First-principles data

[PET-MAD-S 1.6 (machine-learned potential)] zinc telluride (ZnTe) [P6422], uniaxial strain ε = +1.5% along [0001]: lowest optical phonon at the zone centre (negative if imaginary) = 53.22 cm⁻¹
[r2SCAN meta-GGA] VCrNiIr [Pmmm]: magnetisation = 0.32 T, spin polarisation at Fermi level = -35 %
[HSE06 hybrid DFT] ordered W0.25Mo0.75SeS [P3m1], (0001)-oriented surface, S termination above W, S and Se, from the bulk band edges: surface ionization energy = 5.47 eV
[r²SCAN+rVV10] Ca2Cu [Pnma]: shear modulus = 12.4 GPa, Young's modulus = 32.1 GPa, Poisson ratio = 0.29, density = 2.64 g/cm³, hydrostatic bulk modulus = 25.4 GPa, universal anisotropy index = 0.30
[HSE06 hybrid DFT] ordered BaHf0.5Ti0.5O3 [P4mm], hafnium-site vacancy (remark: further charges may be stable): transition level above valence band (+1/-4) = 1.15 eV, transition level below conduction band (+1/-4) = 2.90 eV
[HSE06 hybrid DFT] CaSeO4 [Cmce], (010) surface, ending in O over CaSeO2, from the bulk band edges: surface ionization energy = 9.18 eV
[r²SCAN+rVV10 shifted to the HSE06 gap] C8H5F3N2 [P32]: refractive index at long wavelengths = 1.74, electronic permittivity = 3.02, refractive index at 589 nm = 1.79, birefringence at long wavelengths = 0.210, birefringence at 589 nm = 0.237, Abbe number = 18
[r²SCAN+rVV10] ZrTaTe4 [C2/m]: volume = 28.9 Å³ per atom
[r²SCAN+U and HSE06] FeNbF6 [P-1]: strongest infrared line = 534 cm-1, strongest infrared line's intensity = 813 km/mol, total infrared intensity = 2945 km/mol, highest polar longitudinal frequency = 670 cm-1
[r2SCAN meta-GGA] CuCdVO4 [Cmcm], (111)-oriented surface, half a layer of Cd termination above O: tensile surface stress averaged over directions = -0.7 N/m
[RPBE] Rh5CuIn6 [Pmmn], (001) surface: adsorption energy of H by RPBE = -0.13 eV
[HSE06 hybrid DFT] Li3Ga [Fm-3m], (110) in-plane biaxial strain of -3.6%: calculated band gap = 0.00 eV